With r2SCAN meta-GGA, we obtain for Ge<sub>3</sub>Se<sub>2</sub>SnTe<sub>2</sub> (C2/m, no. 12) a conventional cell volume of 413.9 Å³ and a number of formula units Z of 2. Calculations on cubic BaTiO3 (Pm-3m) with DFT (PBE) yield a unit cell volume of 64.98 Å³, a number of formula units Z of 1 and a volume per atom of 13.00 Å³. With PET-OMAD-S (machine-learned potential), we obtain for Al<sub>2</sub>InN<sub>3</sub> (P3m1, no. 156) a unit-cell volume (Z = 1) of 72.47 Å³. With DFT (PBE), we obtain for AsLi<sub>8</sub>Sn (R-3m, no. 166) a conventional cell volume (hexagonal axes, Z = 3) of 498.0 Å³. Calculations on O<sub>2</sub>Rb<sub>2</sub>Zn (I4/mmm, no. 139) with r2SCAN+rVV10 yield a unit cell volume (10 atoms) of 223.9 Å³. With r2SCAN meta-GGA, we obtain for Hg<sub>5</sub>S<sub>3</sub>Te<sub>2</sub> (I-4m2, no. 119) a cell volume V of 591.3 Å³ and a number of formula units Z of 2. Calculations on Mn<sub>2</sub>NiPt<sub>6</sub> (Fmmm, no. 69) with r2SCAN meta-GGA (remark: not the ground state) yield a unit cell volume of 523.4 Å³ and a number of formula units Z of 4. Calculations on ZrSi2 (Cmcm) with PET-OMAD-S (machine-learned potential) yield a unit cell volume (12 atoms) of 195.6 Å³ and a volume per atom of 16.30 Å³.